DFT results

| Crystal | Space group | Case | Method | Remark | Result |
|---|---|---|---|---|---|
| chalcopyrite silver gallium sulfide | I-42d | Ag-on-Ga antisite | DD-RSH-CAM | further charges may be stable | transition level above valence band (0/-1) 0.87 eV; transition level below conduction band (0/-1) 1.92 eV; transition level above valence band (-1/-2) 1.45 eV; transition level below conduction band (-1/-2) 1.34 eV |
| Sr5CaAl2O8F2 | Fmm2 | Cr incorporated on the Al sublattice | DD-RSH-CAM | - | transition level above valence band (+3/+2) 0.21 eV; transition level below conduction band (+3/+2) 7.60 eV; transition level above valence band (+2/+1) 1.36 eV; transition level below conduction band (+2/+1) 6.45 eV; transition level above valence band (+1/0) 3.53 eV; transition level below conduction band (+1/0) 4.28 eV |
| orthorhombic dicalcium stannide | - | N incorporated on the Sn sublattice | r2SCAN with HSE06 band edges | - | transition level above valence band (+1/0) 0.14 eV; transition level below conduction band (+1/0) 0.26 eV |
| beta-silicon nitride | P6_3/m | defect pair of C incorporated on the Si sublattice and O incorporated on the N sublattice | PBE0 | some electrons of C_Si–O_N(-3) may be the host's own; C_Si–O_N(-7) can rearrange into a lower defect; the host may rearrange around C_Si–O_N(-7); C_Si–O_N(-7) may not be converged; some electrons of C_Si–O_N(-7) may be the host's own | transition level above valence band (-3/-7) 5.94 eV |
| wurtzite beryllium oxide | P6_3mc | F incorporated on the O sublattice | DD-RSH-CAM | further charges may be stable | transition level above valence band (+1/-1) 9.31 eV; transition level below conduction band (+1/-1) 2.40 eV |
| La3CuSnSe7 | P6_3 | N incorporated on the Se sublattice, on the 2b lattice site, (x, y, z) = (1/3, 2/3, 0.19) | HSE06 | further charges may be stable | transition level above valence band (0/-1) 0.42 eV; transition level below conduction band (0/-1) 1.76 eV |
| Y4Zr3O12 | P-1 | interstitial Zr | r2SCAN with HSE06 band edges | - | transition level above valence band (+4/+3) 3.61 eV; transition level below conduction band (+4/+3) 2.21 eV; transition level above valence band (+3/+2) 3.71 eV; transition level below conduction band (+3/+2) 2.12 eV; transition level above valence band (+2/+1) 4.38 eV; transition level below conduction band (+2/+1) 1.45 eV |
| MgZnO2 | P3m1 | Al incorporated on the Mg sublattice | r2SCAN with HSE06 band edges | - | transition level above valence band (+1/0) 3.46 eV; transition level below conduction band (+1/0) 0.08 eV |
| β-calcium nitride | - | C incorporated on the N sublattice | r2SCAN with HSE06 band edges | - | transition level above valence band (+3/+2) 0.76 eV; transition level below conduction band (+3/+2) 0.95 eV; transition level above valence band (0/-1) 1.48 eV; transition level below conduction band (0/-1) 0.24 eV |
| Zn3BeSe4 | I-42m | Al incorporated on the Zn sublattice, Wyckoff 4d, x = 0, y = 0.5, z = 0.25 | HSE06 | - | transition level above valence band (+1/0) 2.95 eV; transition level below conduction band (+1/0) 0.03 eV |
| BaSb2Se4 | P2_1/c | Co incorporated on the Sb sublattice, site multiplicity 4, Wyckoff letter e, coordinates 0.4 0.03 0.59 | r2SCAN+rVV10 with HSE06 band edges | - | transition level above valence band (+1/0) 0.11 eV; transition level below conduction band (+1/0) 1.53 eV; transition level above valence band (0/-1) 0.33 eV; transition level below conduction band (0/-1) 1.31 eV; transition level above valence band (-1/-2) 1.46 eV; transition level below conduction band (-1/-2) 0.18 eV |
| SrZn2(AsO4)2 | P21/c | Li on Zn's site, site 4e at 0.43 0.07 0.72 | HSE06 | - | transition level above valence band (0/-1) 1.09 eV; transition level below conduction band (0/-1) 3.98 eV |
| disilicon dinitride oxide (Si2N2O) | Cmc2_1 | defect pair of a N-site vacancy and a H interstitial defect | HSE06 | v_N–H_i(+4) may not be converged; v_N–H_i can rearrange into a lower defect; at or just beyond a band edge in HSE06 | transition level above valence band (+4/+2) -0.36 eV; transition level below conduction band (+4/+2) 6.96 eV |
| CdZn3Se4 | Amm2 | Cr incorporated on the Zn sublattice, site multiplicity 4, Wyckoff letter e, coordinates 0.5 0.25 0.25 | HSE06 | - | transition level above valence band (+1/0) 0.34 eV; transition level below conduction band (+1/0) 1.69 eV |
| Ti3O3N2 | Cm | O-on-N antisite, 2a (0.82, 0, 0.06) | DD-RSH-CAM | further charges may be stable | transition level above valence band (+1/0) 2.75 eV |
| monoclinic hafnium oxide | P2_1/c | Er incorporated on the Hf sublattice | r2SCAN with HSE06 band edges | 4f levels left out | transition level above valence band (0/-1) 0.77 eV; transition level below conduction band (0/-1) 4.92 eV |